Calculated properties

Na2PtI6 (R-3), -1.5% uniaxial strain along [11-20] by rVV10 → atomic volume 34.8 Å^3/atom
ZrHf3N (Cm) by the RPA on formation and cohesion (on r2SCAN's orbitals) (remark: from hcp Zr) → formation energy in the random phase approximation -0.738 eV per atom
H6SeSBr2 (R3m) by HSE06+D3 → atomic volume 16.5 Å^3/atom
YGd3O6 (Cmc21) by r2SCAN → E_above_hull 82 meV/atom, cohesive energy 7.00 eV per atom, crystal density 7.44 g/cm3
MgBa2As2 (Cmc21), C incorporated on the As sublattice, site 4a: 0 0.17 0.71 by HSE06 → (0/+) donor level above the valence band 0.09 eV, (0/+) donor level below the conduction band 1.37 eV, (-/0) acceptor level above the valence band 0.87 eV, (-/0) acceptor level below the conduction band 0.60 eV
CeLiSi2 (Pnma) by r2SCAN → total magnetic moment per atom 0.00 μ_B/atom
NiMnCa3O6 (R-3c), neutral interstitial O, cell size N_atoms = 44 by HSEsol (remark: not the ground state) → theoretical max. energy gap near EF 3.660 eV, theoretical electronic gap between occupied and empty levels 3.660 eV, total magnetic moment per cell 20 μ_B, largest atomic spin magnetic moment 2.695 μ_B
LaPu2I6 (C2/m) by r2SCAN+rVV10 → total magnetic moment per atom 1.35 μ_B/atom
SnMgO3 (R3c) by r2SCAN → average on-site IFC (Mg) 174 N/m, average on-site IFC (Sn) 422 N/m, average on-site IFC (O) 221 N/m
C6H18N2O6P2 (P21/c) by HSE06 → theoretical minimum direct band gap 7.47 eV, theoretical band gap including spin-orbit coupling 7.45 eV
SmKF4 (Pnma), at T = 600 K by r2SCAN → median group speed of heat-carrying modes in the direction of best heat conduction 2.0 km s⁻¹, median heat-carrier lifetime in the most thermally conductive direction 1.6 ps
Ca4InSnP2 (Amm2) by r2SCAN+rVV10 → shortest Ca–P bond length 2.77 angstrom, shortest In–Sn bond length 3.22 angstrom
Ti4GaTe8 (F-43m) by r2SCAN+rVV10 → maximum spin moment within an atomic sphere 0.76 μ_B, energy by which the best altermagnetic configuration is favored over the best non-altermagnetic one -41 meV per magnetic atom
In7Pt3 (Im-3m), negative charge carriers (e⁻) by HSE06 + spin-orbit coupling → thermoelectric power (TEP) at 900 K with doping of 1e+18 per cubic centimetre -3 μV/K, thermoelectric power (TEP) at 900 K with doping of 1e+19 per cubic centimetre -3 μV/K, thermoelectric power (TEP) at 900 K with doping of 1e+20 per cubic centimetre -2 μV/K, thermoelectric power (TEP) at 900 K with doping of 1e+21 per cubic centimetre 2 μV/K
C18H20CoN4O6 (P-1) by r2SCAN+rVV10 → lattice vibrational free energy at 50 K 209 meV/atom, lattice vibrational free energy at 100 K 208 meV/atom, lattice vibrational free energy at 200 K 203 meV/atom, lattice vibrational free energy at 298 K 195 meV/atom, lattice vibrational free energy at 600 K 151 meV/atom, lattice vibrational free energy at 1000 K 55 meV/atom
Nb3WAl2C2 (P3m1), P substituting for C (next to 6 Nb), 1 in 8 by PBEsol → D(E) averaged from about 0.4 eV below to about 0.4 eV above EF 0.407 states/eV per atom
ZnBeGe2As4 (I-42m), (001) slab, terminated by half a layer of BeZn over 2 As by r2SCAN → surface energy averaged over both terminations 0.99 J m⁻², average tensile surface stress (τ11 + τ22)/2 0.6 N/m
Pd2Ni2H (P4/mmm), double counting: fixed, kelvin: 600 by PBEsol+DMFT at 600 K with a fixed double counting, paramagnetic → theoretical paramagnetic-phase band gap from dynamical mean-field theory 0.0 eV, DMFT mass renormalization 3.10, Sommerfeld parameter γ per f.u. in dynamical mean-field theory (DMFT) 72.0 mJ/(mol K²), largest dynamically screened local magnetic moment along a single axis in the paramagnetic phase (DMFT) 0.60 μ_B, maximum DMFT instantaneous local moment √⟨m_z²⟩ 1.07 μ_B
MnZn2I6 (P-31m) by rVV10 (remark: doubtful) → directionally averaged hole effective mass (harmonic mean) 0.723 m0
SrRu2Sn2 (I4/mmm) by MACE-MPA-0 (machine-learned potential) → isotropic shear modulus μ (Hill approximation) 32.65 GPa, modulus of elasticity (Hill average) 87.56 GPa, C11 120.3 GPa, C12 71.05 GPa, C13 78.55 GPa, C33 129.7 GPa
SiO2 (C2/c), Cu substituting for Si (site 1 of 2), 1 in 12 by r2SCAN+D3(BJ) → theoretical max. energy gap near EF 5.083 eV, theoretical electronic gap between occupied and empty levels 0.809 eV; vs experiment: undoped SiO2 (quartz, P3121): band gap = 9.0 eV (approximate)
SiBr4 (I-43m) by rev-vdW-DF2 → directionally averaged hole effective mass (harmonic mean) 1.580 m0
CaY3Pd12 (P4/mmm) by r2SCAN → shortest Y–Pd bond length 2.87 angstrom, Pd–Pd nearest-neighbor distance 2.89 angstrom, shortest Ca–Pd bond length 2.90 angstrom
CuCsTeBr6 (C2) by r2SCAN+rVV10 → electron effective mass m* 5.70 m0
SrZnIn2Sn (I4mm) by r2SCAN → elastic modulus c11 63.9 GPa, elastic modulus c12 42.0 GPa, elastic modulus c13 28.6 GPa, elastic modulus c33 90.8 GPa, elastic modulus c44 21.0 GPa, elastic modulus c66 20.1 GPa
Ba4O3F (Pm-3m) by r2SCAN → electric field gradient (EFG) Vzz at oxygen nuclei -0.89 ×10²¹ V/m², electric field gradient asymmetry η at the oxygen nucleus 0.00, magnitude of the O quadrupole coupling constant 0.548 MHz, max. NQR freq. (O) 0.164 MHz, electric field gradient (EFG) Vzz at fluorine nuclei 0.00 ×10²¹ V/m²
Cr3Si on top of ZnSe(110) by r2SCAN with HSE06 band edges (remark: this method failed a lab check: a barrier's change between two contacts on one III–V crystal; this method failed a lab check: a barrier's change between two nitrides or other such compounds on Si or Ge) → barrier height ΦBn 0.910 eV, barrier height ΦBp 1.38 eV
Mg30MnCrO32 (P4/mmm) by r2SCAN+U → electric field gradient (EFG) Vzz at manganese nuclei 0.48 ×10²¹ V/m², electric field gradient asymmetry η at the manganese nucleus 0.00, magnitude of the Mn quadrupole coupling constant 3.85 MHz, max. NQR freq. (Mn) 1.16 MHz, electric field gradient (EFG) Vzz at chromium nuclei -10.0 ×10²¹ V/m², electric field gradient asymmetry η at the chromium nucleus 0.00
crystalline Mo3TaN4 on amorphous HfSiO4 by r2SCAN with HSE06 band edges (remark: a learned potential made the glass; doubtful) → barrier height ΦBp 4.933 eV
InPSe2S2 (P1) by r2SCAN+rVV10 → atomic volume 25.9 Å^3/atom
Gd2NBr3 (P-1) by r2SCAN+rVV10 → bulk modulus B 36 GPa
YAB (YAl3B4O12) by revPBE, Reuss's bound, as under hydrostatic pressure → bulk modulus B 168 GPa